Task: estimate the r²SCAN+U result for NaNi₂In₃O₇ (R3̄m).
Answer: D_calc 5.38 g/cm^3 and density of states at the Fermi level 0.023 per eV per atom

Q: What does r²SCAN+U+rVV10 give for MnSnVO₆ (Pca2₁)?
A: The D_calc is 5.65 g/cm^3 and the ΔE vs. competing phases is 32 meV atom⁻¹.